According to HSE12s, Si2CGe (space group Cm) has a density of states N(E) averaged over approximately E_F ± 0.4 eV of 0.123 states/eV per atom.

At the LDA+SOC level, Hf2SnSb3 (space group P-4m2, tetragonal) shows a density of states N(E) averaged over approximately E_F ± 0.4 eV of 0.355 states/eV per atom.

At the DFT (r2SCAN) level, neutral antisite Ru on the Si sublattice in RuCo3Si8 (space group Fmmm, orthorhombic) (24 atoms/cell) shows a density of states N(E) averaged over approximately E_F ± 0.4 eV of 0.400 states/eV per atom.

According to SCAN+rVV10, Ag10InSn (space group C2/m) has a density of states N(E) averaged over approximately E_F ± 0.4 eV of 0.261 states/eV per atom.

At the DFT (r2SCAN) level, Al substituting for Zn in Ba4AgZn (space group P4/mmm) (1 in 4) (remark: doubtful: the average over energy may be far from the value at the Fermi level itself, and can even change the other way) shows a density of states N(E) averaged over approximately E_F ± 0.4 eV of 0.980 states/eV per atom.

According to SOGGA, Sr2MgRh4As3 (space group C222) has a density of states N(E) averaged over approximately E_F ± 0.4 eV of 0.561 states/eV per atom.

According to DFT-PBEsol, TiCoIrAl (space group P4222, tetragonal) has a density of states N(E) averaged over approximately E_F ± 0.4 eV of 0.571 states/eV per atom, a spin polarization ratio near the Fermi energy of 20.58 %, a Hill-averaged shear modulus G_H of 87.58 GPa, a VRH Young's modulus of 230.8 GPa, a C11 of 285.4 GPa and a C12 of 175.7 GPa.

According to MS1, HfTi2C3 (space group P3m1) has a density of states N(E) averaged over approximately E_F ± 0.4 eV of 0.110 states/eV per atom.

At the DFT (r2SCAN) level, a Cu-on-Ni substitution in TiRuNiAl (space group F-43m, cubic) (1-in-8 replacement) shows a density of states N(E) averaged over approximately E_F ± 0.4 eV of 0.636 states/eV per atom.

According to rev-vdW-DF2, a Sb-on-As substitution (4-fold site) in Ca2TiRh4As3 (space group P-4m2, tetragonal) (1-in-9 replacement) has a density of states N(E) averaged over approximately E_F ± 0.4 eV of 0.622 states/eV per atom.

At the DFT-PBEsol level, a neutral O vacancy (site 1 of 2) in La2IrRhP2O2 (space group P-4m2) (32-atom cell) shows a density of states N(E) averaged over approximately E_F ± 0.4 eV of 0.476 states/eV per atom.

At the DFT (LDA) level, Pt2Al (space group Pnma, orthorhombic) ((100) plane strained biaxially by +1.5%) shows a density of states N(E) averaged over approximately E_F ± 0.4 eV of 0.375 states/eV per atom.

At the DFT-PBEsol level, a neutral vacant Co site in ZrCo2Zn (space group P4/mmm, tetragonal) (32 atoms/cell) shows a density of states N(E) averaged over approximately E_F ± 0.4 eV of 0.457 states/eV per atom.

At the DFT (r2SCAN) level, Fe substituting for Cu (site 1 of 2) in TiCu2 (space group P63/mmc) (1 in 24) shows a density of states N(E) averaged over approximately E_F ± 0.4 eV of 0.795 states/eV per atom, a spin polarization ratio near the Fermi energy of 14.38 %, a total spin magnetic moment of the cell of 22.65 μB and a maximum spin magnetic moment on a single atom of 2.859 μB.

At the DFT (r2SCAN) level, RuAlO4 (space group P21/c, monoclinic) shows a density of states N(E) averaged over approximately E_F ± 0.4 eV of 0.259 states/eV per atom, a spin polarization ratio near the Fermi energy of 27.85 % and a maximum spin magnetic moment on a single atom of 1.609 μB.